Computed values

With r²SCAN, we obtain for rhombohedral MgLa2SiO6 (space group R-3) a cell volume (hexagonal axes) of 331.8 Å³ and a number of formula units Z of 3.
Calculations on trigonal Cs2AgRhH6 (space group P-3m1) with r²SCAN yield a unit cell volume of 180.5 Å³ and a number of formula units Z of 1.